First-principles data

crystal  space group  theory  La 5d projected DOS at the Fermi level (states/eV per La atom)  La 4f projected DOS at the Fermi level (states/eV per La atom)  Ni 3d projected DOS at the Fermi level (states/eV per Ni atom)  Pd 4d projected DOS at the Fermi level (states/eV per Pd atom)
hexagonal Pd2Ni3La  P6/mmm  r²SCAN  0.25  0.040  0.97  0.22